Calculated properties

* Cl3 Hg1 Rb1 (C2/m): r2SCAN with spin–orbit coupling spin splitting ΔE_VB 0.00 meV, α (VB spin splitting) 0.00 eV Å, conduction-band spin splitting 0.00 meV, conduction band spin splitting parameter α_c 0.00 eV Å
* Co1 Mn5 Ti6 (Immm): DFT (r2SCAN) C44 60.8 GPa, C55 87.9 GPa, C66 59.1 GPa
* Ba1 Se4 Ti1 Zn1 (P4/nbm), n-type carriers: r2SCAN with spin–orbit coupling S at carrier concentration 1e+18 cm⁻³ and T = 300 K -563 uV/K, S at carrier concentration 1e+19 cm⁻³ and T = 300 K -368 uV/K, S at carrier concentration 1e+20 cm⁻³ and T = 300 K -198 uV/K, S at carrier concentration 1e+21 cm⁻³ and T = 300 K -103 uV/K
* Co5 La1 P3 (Cmcm), (001) facet, top layer Co, then Co and P and, on the other side, top layer LaP, then Co: DFT (r2SCAN) average surface energy of the two slab faces 1.79 J m⁻², mean tensile surface stress τ (in-plane average) 0.1 N/m
* In2 Rh1 Ru1 (Fm-3m): DFT (r2SCAN) σ_abs/V for a small spherical nanoparticle in water at λ = 400–700 nm 17 μm²/μm³, σ_abs/V for a small spherical nanoparticle in water at λ = 700–1350 nm 8.1 μm²/μm³
* cubic La2O3(110) grown on cubic InSb(110): r2SCAN+rVV10 work of separation 0.467 J m⁻², shortest nearest-neighbour distance across the interface 2.10 angstrom, interface dipole -1.47 eV
* Co1 Ge1 Mn1 (Ima2): DFT (r2SCAN) Mn 3d orbital occupancy per atom 5.7, centroid of the occupied Mn 3d PDOS (E_F = 0) -3.12 eV, Co 3d orbital occupancy per atom 8.0, centroid of the occupied Co 3d PDOS (E_F = 0) -2.28 eV, Ge 4s orbital occupancy per atom 1.5, centroid of the occupied Ge 4s PDOS (E_F = 0) -10.01 eV
* O6 Pt1 Pu1 Sr1 (P-31c): DFT (r2SCAN) E above hull 72 meV per atom, cohesive energy per atom 5.23 eV/atom, volumetric mass density 7.66 g/cc, formation energy with SOC -2.213 eV/atom
* ordered In0.2Ga0.6Al0.2 (C2/m): DFT (r2SCAN) intraband plasma frequency 6.57 eV, root-mean-square Fermi velocity 10.2 ×10⁵ m/s, product of resistivity and mean free path 12.3 ×10⁻¹⁶ Ω m², smallest principal plasma frequency 6.04 eV, largest principal plasma frequency 7.39 eV, ρλ product along the best axis 10.3 ×10⁻¹⁶ Ω m²
* ZrN(100) contact to PbI2 monolayer: r2SCAN+rVV10 (remark: the sheet didn't stay whole) ideal work of separation (unrelaxed) 1.79 J m⁻², interfacial separation d_int 2.98 angstrom, work function Φ of the contact 2.23 eV, sheet-induced vacuum level shift 2.87 eV
* Cs1 Ga1 S2 (C2), constrained to the CsGaSe2 lattice: DFT (r2SCAN) (remark: without LO-TO splitting) highest Γ-point phonon frequency 377 cm⁻¹
* Mg2 Y1 (I4/mmm): DFT (r2SCAN) ρ(300 K) 17.0 μΩ·cm
* Ag2 Al7 Ca2 Y1 (R-3m): DFT (r2SCAN) CIELAB lightness 81, CIE 1976 a* coordinate -1, CIELAB yellow-blue coordinate b* -3, chroma in the CIE L*a*b* colour space 3
* chalcopyrite CuInSe2 (I-42d), Mg on In's site, in the growth that favours it most: r2SCAN with HSE06 band edges defect formation energy ΔH_D,q (q = 0, E_F = E_V) 0.67 eV, defect formation energy ΔH_D,q (q = -1, E_F = E_V) 0.70 eV
* Al6 Au8 Pd1 (R-3): DFT (r2SCAN) ρ × λ (worst axis) 14.9 ×10⁻¹⁶ Ω m²
* O6 Pa1 Tl2 W1 (Fm-3m): hybrid DFT (HSE06) computed band gap E_g 0.00 eV
* CaIn2S3O (Cm), on the lattice of CaBi2S3O: DFT (PBEsol) (remark: without LO-TO splitting) highest Γ-point phonon frequency 386 cm⁻¹
* Al2 Ca2 O9 Sn2 (Pbcn): DFT (r2SCAN) Al 3p orbital occupancy per atom 0.7, occupied Al 3p band center relative to the valence band maximum -2.96 eV, Sn 5s orbital occupancy per atom 0.7, occupied Sn 5s band center relative to the valence band maximum -6.00 eV, Sn 5p orbital occupancy per atom 0.9, occupied Sn 5p band center relative to the valence band maximum -3.35 eV
* Cr1 Mn1 Nb2 (P4/mmm): DFT (r2SCAN) mean imaginary dielectric constant ε₂ due to interband transitions at wavelengths of 800 to 2500 nm 26
* ZnWN2 (P63/mmc), at 300 K: DFT (r2SCAN) cubic anharmonic force as a percentage of the harmonic force at classical thermal displacements 11, Γ_4ph as a percentage of Γ_total for heat-carrying phonons 20, percentage of lattice thermal conductivity from wave-like tunnelling 1
* As2 Ge1 O7 (P-1), 300 K: DFT (r2SCAN) phonon frequency below which 50% of the heat is carried for a grain size of 100 nm 88 cm⁻¹, phonon frequency below which 90% of the heat is carried for a grain size of 100 nm 238 cm⁻¹
* Al2 Fe5 Si1 (I4/mmm), (101) facet, top layer half a layer of Fe, then Fe and Al: DFT (r2SCAN) electron work function 4.21 eV
* Bi2 Hf3 Ni1 Zr3 (P-62m): DFT (r2SCAN) Hf 5d projected DOS at the Fermi level (states/eV per Hf atom) 0.70, Zr 4d projected DOS at the Fermi level (states/eV per Zr atom) 0.87, Ni 3d projected DOS at the Fermi level (states/eV per Ni atom) 0.44, Bi 6s projected DOS at the Fermi level (states/eV per Bi atom) 0.005, Bi 6p projected DOS at the Fermi level (states/eV per Bi atom) 0.048
* Mn4 Mo1 Ta5 (P4/mmm): DFT (r2SCAN) ρ × λ (worst axis) 22.3 ×10⁻¹⁶ Ω m²
* Ag1 Ir1 Te2 (R-3m): hybrid DFT (HSE06) computed band gap E_g 0.70 eV
* Bi2NiSbO8 (Cmmm): r2SCAN+U intraband plasma frequency 2.35 eV, root-mean-square Fermi velocity 4.61 ×10⁵ m/s, product of resistivity and mean free path 42.8 ×10⁻¹⁶ Ω m², smallest principal plasma frequency 1.38 eV, largest principal plasma frequency 3.24 eV, ρλ product along the best axis 22.0 ×10⁻¹⁶ Ω m²
* Mg5 Zn1 (Pmma): DFT (r2SCAN) minimum Mg–Zn interatomic distance 2.84 angstrom
* Bi2 Mg1 Ni2 Zr1 (I-42d), (001) facet, top layer MgZrBi2, then 2 Ni, from the bulk band edges: hybrid DFT (HSE06) conduction band minimum below the vacuum level 3.37 eV
* Nb3Ge on ZnS(001): DFT (r2SCAN) interface energy E_int 0.45 J m⁻²
* Fe3 Mn3 Pt2 (R-3m), at 1.5 GPa: HISS (remark: not the ground state; doubtful: the run may have ended in a false, metastable or unconverged electronic or spin state) net spin moment 2.28 μB per atom
* Cu1 Sc1 Si1 (Pnma), n-type carriers: HSE06 with spin–orbit coupling maximum power factor per unit relaxation time (PF/τ) at 300 K 1.1 ×10¹⁰ W/(m K² s), maximum power factor per unit relaxation time (PF/τ) at 600 K 3.4 ×10¹⁰ W/(m K² s), maximum power factor per unit relaxation time (PF/τ) at 900 K 4.7 ×10¹⁰ W/(m K² s)
* TiCo3Ir2Al2 (P-4m2): DFT (r2SCAN) ρ × λ (worst axis) 39.1 ×10⁻¹⁶ Ω m², transport spin polarization 84 %